r2SCAN+rVV10 with HSE06 band edges gives I41/amd YSi2(103) on Ibam SiSe2(100) (remark: this method failed a lab check: a barrier's change between two metals on one substrate) an electron barrier of 0.44 eV and a hole barrier of 2.21 eV.
GGA-PBEsol predicts that Nb4N4SO3 in #1 has a volume of 11.4 Å³/atom.
PET-MAD-S 1.6 (machine-learned potential) gives GeSi5 in P3m1 (-1.2% uniaxial strain along [11-20]) an energy relative to the unstrained cell of 1.301 meV/atom and a uniaxial stress, positive in tension of -1.734 GPa.
GGA-PBEsol predicts that Ag5CuAl4 in Pm has a density of states within about 0.4 eV of the Fermi level of 0.243 states/eV per atom.
GGA-PBEsol gives the Sc-Pd-Ag compound Sc4Pd5Ag in #123 a volume of 17.0 Å³/atom.
r²SCAN predicts that HfZrCu2Ga2 in P-6m2 has a states at the Fermi level per eV per atom of its element (Hf 5d) of 0.49, a states at the Fermi level per eV per atom of its element (Zr 4d) of 0.40, a states at the Fermi level per eV per atom of its element (Cu 3d) of 0.076, a states at the Fermi level per eV per atom of its element (Ga 4s) of 0.004 and a states at the Fermi level per eV per atom of its element (Ga 4p) of 0.10.
r2SCAN+rVV10 predicts that a-GeAsSe (atomic ratio Ge:As:Se = 23:35:42) (remark: a learned potential made the glass) has a harmonic heat capacity (500 K) of 0.321 J/(g K) and a harmonic heat capacity (600 K) of 0.323 J/(g K).
HSEsol gives the zirconium ruthenium germanide Zr2RuGe2 in #127 (uniaxially strained by +0.5% along [110]) a calculated band gap of 0.00 eV.
r²SCAN predicts that Sc2Se2S in #71 has a rms displacement at 298 K (S, a) of 0.076 Å, a rms displacement at 298 K (S, b) of 0.132 Å and a rms displacement at 298 K (S, c) of 0.085 Å.
r2SCAN+rVV10 gives the Ba-Ga-Bi compound BaGa2Bi2 in #139 a states at the Fermi level per eV per atom of its element (Ba 5d) of 0.22, a states at the Fermi level per eV per atom of its element (Ga 4s) of 0.080, a states at the Fermi level per eV per atom of its element (Ga 4p) of 0.17, a states at the Fermi level per eV per atom of its element (Bi 6s) of 0.025 and a states at the Fermi level per eV per atom of its element (Bi 6p) of 0.33.
GGA-PBEsol predicts that KTlGeCl6 in #216 (using the CsKGeCl6 cell parameters) has a lowest optical phonon at the zone centre (negative if imaginary) of -25.48 cm⁻¹.
HSE gives Ca2CrSbO6 in P21/m a calculated band gap of 3.42 eV.
GW (G0W0 from r2SCAN) gives Ca3Ga3SbSi2O14 in #150 a calculated least direct gap of 6.69 eV, a quasiparticle weight at valence top of 0.79, a quasiparticle weight at conduction bottom of 0.85, a calculated band gap with spin-orbit coupling of 6.62 eV and a calculated least direct gap with spin-orbit coupling of 6.69 eV.
r²SCAN gives Ti6TlSb in Amm2 a formation energy of -0.24 eV/atom.
r²SCAN gives a random solid solution of Ru0.25Co0.75 in #194 a mixing energy of 127.5 meV/atom, an interaction parameter of 0.680 eV per shared site, a net spin moment of 1.42 μB/atom, a density of 9.99 g/cm³ and a volume above Vegard's law of 2.2 %.
LDA gives the Sc2SbTe(110) surface in #123 (thickness t = 11.6 Å) (remark: doubtful: it includes the strain energy of another functional's geometry) a surface energy of 0.62 J/m2.
r2SCAN+rVV10 gives the GaP (110) (F-43m)/Si2N2O (110) (Cmc21) interface a work of separation of 0.94 J/m², a shortest distance across of 1.76 Å and an interface dipole of -0.18 eV.
r²SCAN gives the calcium iridium nitride Ca3IrN3 in #63 (temp. 300 K) a lattice thermal conductivity of 5.9 W/(m K), an isotopically pure lattice thermal conductivity of 5.9 W/(m K), a lattice thermal conductivity in 100 nm grains of 3.7 W/(m K), a lattice thermal diffusivity of 2.7 mm²/s, an isochoric heat capacity of 2.21 MJ/(m³ K) and a heat capacity weighted anharmonic linewidth percent of frequency of 1.6.
r2SCAN+U shifted to the HSE06 gap predicts that the strontium lutetium chromium oxide Sr3LuCrO6 in #167 has an onset of direct absorption at 1 per μm of 4.82 eV, a calculated onset above band gap of 0.02 eV, an onset of direct absorption at 10 per μm of 4.91 eV, a direct absorption at 589 nm of 0.00 per μm and an efficiency of an ideal solar cell 0.5 μm thick by direct absorption of 0.0 %.
r²SCAN gives the Hf-Fe-In compound Hf3Fe8In in #160 a states at the Fermi level per eV per atom of its element (Hf 5d) of 0.52, a states at the Fermi level per eV per atom of its element (Fe 3d) of 0.56, a states at the Fermi level per eV per atom of its element (In 5s) of 0.030 and a states at the Fermi level per eV per atom of its element (In 5p) of 0.32.
r²SCAN gives the Ca-Mg-Ag compound Ca3MgAg2 in #123 a colour CIELAB (L*) of 82, a colour CIELAB (a*) of 5, a colour CIELAB (b*) of 1 and a colour CIELAB (C*) of 5.
r2SCAN+U gives LiCo(SO4)(OH) in #14 an energy above hull of 0.0 meV/atom and a density of 3.31 g/cm³.
PBEsol+DMFT predicts that the Cr-Ni compound CrNi in #123 has a largest lasting moment of a d shell in the paramagnet of 0.448 μB, a largest instantaneous moment of a d shell of 2.070 μB and a mass enhancement of the quasiparticles of 1.510.
r2SCAN+rVV10 gives SbTe2 in P-3m1 a mean Bader charge (Sb) of 0.58 e and a mean Bader charge (Te) of -0.29 e.
r²SCAN gives anti-CdCl2-type Y2C a magnetic moment of 0.10 μB/atom.
r²SCAN gives the Ni-Zn-Al compound Ni2ZnAl2 in #164 a plasma frequency of 6.11 eV, a rms Fermi velocity of 7.10 ×10⁵ m/s, a resistivity times mean free path of 9.57 ×10⁻¹⁶ Ω m², a lowest plasma frequency of 5.39 eV, a highest plasma frequency of 6.44 eV and a resistivity times mean free path along best axis of 8.59 ×10⁻¹⁶ Ω m².
r2SCAN+rVV10 predicts that C7H12ClNO6 in #2 has an electron mass (at 12° from the normal to the ac plane) of 2.5 m_e and an electron mass (at 9° from a) of 3.2 m_e.
r²SCAN predicts that the Sc-Ir-Ag compound Sc3Ir2Ag in #123 (remark: metallic, and in good metals electrons carry most of the heat) has a bulk over shear modulus of 2.21, a longitudinal sound speed of 4.61 km/s, a transverse sound speed of 2.45 km/s, a mean sound speed of 2.74 km/s, a Debye temperature of 313 K and a minimum lattice thermal conductivity of 0.78 W/(m K).
r²SCAN predicts that the cesium cobalt sulfide CsCo2S2 in #139 has a density of 5.03 g/cm³, an energy above competing phases of 46 meV/atom, a cohesive energy of 3.93 eV/atom and a states at Fermi level of 0.45 per eV per atom.
HSE gives a Li substitutional on Zn (Li_Zn) in zinc oxide ZnO (remark: Li_Zn probably holds its hole too weakly here) a net spin moment (charge -1) of 0 μB.
r2SCAN with HSE06 band edges gives a Ho substitutional on Ba (Ho_Ba) in Ba2Ti4O9F2 in #12 (remark: further charges may be stable) a unpaired electrons outside 4f shells (charge +1) of 0.00 and a unpaired electrons outside 4f shells (charge 0) of 1.
r2SCAN+rVV10 gives the Ti2AlN (0001) (P63/mmc)/BiVO4 (001) (Pbcn) interface a shortest distance across of 1.87 Å and an interface dipole of -0.432 eV.